Formula, Space group, Functional, Cell volume (Z = 2) [Å³]
orthorhombic Co3Cu10Ni3, Cmmm, r²SCAN, 361.6